Computed values

We ran DFT-PBEsol on CuY3S3TeSe in P-6 and found that its unit-cell volume (9 atoms) is 310.0 Å³. When Tl2Ba2O5 in Pnma is calculated with DFT (r2SCAN), the unit-cell volume is 661.3 Å³ and the number of formula units Z is 4.